Calculations on CsSbWO6 [Imma] with r2SCAN meta-GGA yield a unit cell volume of 548.0 Å³, a number of formula units Z of 4 and a volume per atom of 15.22 Å³.
With r2SCAN meta-GGA, we obtain for Co5PdAl6 [Cmmm] a unit cell volume (Z = 2) of 285.1 Å³ and a volume per atom of 11.88 Å³.
Calculations on ordered Ba2AuAs0.5P0.5 [P2/m] with MS1 yield a unit cell volume (8 atoms) of 304.3 Å³.
Calculations on Zn8S3Se5 [R3m] with Stillinger-Weber (force field) yield a unit cell volume (hexagonal axes, 48 atoms) of 1041 Å³.
With SevenNet-0 (machine-learned potential), we obtain for bcc Ta a unit cell volume (2 atoms) of 36.61 Å³.
With r2SCAN meta-GGA, we obtain for GeO2 [I-43m] a unit cell volume of 720.4 Å³ and a number of formula units Z of 12.
With r2SCAN meta-GGA, we obtain for Cr2AlC [C2/m] (remark: doubtful) a unit cell volume (Z = 2) of 89.29 Å³ and a volume per atom of 11.16 Å³.
Calculations on Li3TeF [Pm-3m] with r2SCAN meta-GGA yield a unit cell volume of 73.90 Å³ and a number of formula units Z of 1.
Calculations on TiMoAl [P3m1] with DFT (PBE) yield a unit cell volume (3 atoms) of 48.65 Å³.
With r2SCAN meta-GGA, we obtain for YNi2Sb [P63/mmc] a unit cell volume (8 atoms) of 139.6 Å³ and a volume per atom of 17.45 Å³.
Calculations on NbZrCN [Pmm2] with r2SCAN meta-GGA yield a unit cell volume (Z = 2) of 93.17 Å³.
Calculations on LaPd3B [Pm-3m] with PET-MAD-S 1.6 (machine-learned potential) yield a unit cell volume of 84.39 Å³ and a number of atoms in the cell of 5.